DFT results

Crystal  Symmetry  Method  Lattice constant a [Å]  Density [g/cm³]  Mean distance to the nearest neighbour [Å]  Shortest distance from Si to its first shell of neighbours [Å]  Longest distance from Si to its first shell of neighbours [Å]
Cu$_{2}$SiO$_{4}$  I$\bar{4}$2d, no. 122  r2SCAN  7.038  4.624  1.717  1.632  1.632